Q: What does r²SCAN+rVV10 give for CaH2 (001) (Pnma) on C (110) (Fd-3m)?
A: The shortest interfacial contact distance is 1.10 Å.